With DFT (r2SCAN), we obtain for tetragonal CoIn8Mg2 [P4/mmm, #123] a net spin moment of 0.0 μB/atom.
Calculations on monoclinic F5H2K3O2Zn2 [C2, #5] with DFT (r2SCAN) yield an E_ST (hole) of 1.09 eV and a hole polaron level above the VBM of 3.26 eV.
With DFT (r2SCAN), we obtain for dilute-limit Cu incorporation in L12-ordered CoPt3 (remark: it replaces Co; with a chemical potential of -0.44 eV for the replaced atom) an E_sol relative to the pure solute element of -0.47 eV.
With MACE-MPA-0 (machine-learned potential), we obtain for cubic LiMnRu2 [Fm-3m, #225] (remark: not the ground state) a lowest q = 0 optical phonon frequency ν_opt (minus sign if imaginary) of 142.0 cm-1.
Calculations on ZnIn2SnN4 [Pm] with DFT (r2SCAN) yield a mean In-site bond distance (CN = 4) of 2.150 angstrom.
With DFT (r2SCAN), we obtain for orthorhombic CuGe3Sr2 [Fmmm, #69] an intraband plasma frequency Ω_p of 1.7 eV, an RMS Fermi speed of 0.48 ×10⁶ m/s, a logarithmic average phonon frequency ω_log of 14 meV, an Allen–Dynes root-mean-square phonon frequency ω_2 of 16 meV, an EPC constant λ × second moment of the phonon energy ⟨ω²⟩ of 34 meV² and an energy below which phonons contribute 50% of the EPC constant λ of 13 meV.
With DFT (r2SCAN), we obtain for tetragonal Rh4Ti3Zn [P4/mmm, #123] a volume-normalized absorption cross section of a small nanosphere in water (400–700 nm) of 8.2 μm²/μm³ and a volume-normalized absorption cross section of a small nanosphere in water (700–1350 nm) of 5.8 μm²/μm³.
Calculations on monoclinic Bi3MnO7 [Pm, #6] with r2SCAN+U yield a 2p-projected electron count per O site in the occupied bands of 5.0 and a centre of gravity of the occupied O 2p states with respect to the top of the valence band of -2.94 eV.